Computed values

According to LDA, LiScS2 (R-3m, #166) has a directionally averaged hole effective mass (harmonic mean) of 0.480 m_0.
At the r2SCAN level, Ce3Mo2N6 (I4/mmm, #139) shows a magnetic moment per atom of 0.00 μ_B/atom.
According to r2SCAN, Mn3SeS2 (Cmcm, #63) has a magnetic moment per atom of 0.00 μ_B/atom.
At the PET-OMAD-S (machine-learned potential) level, Pb4TeSe3 (Pm-3m) shows a transverse wave speed c_T in a polycrystalline solid of 1.597 km s⁻¹ and a Debye temperature from elastic constants of 171.2 K.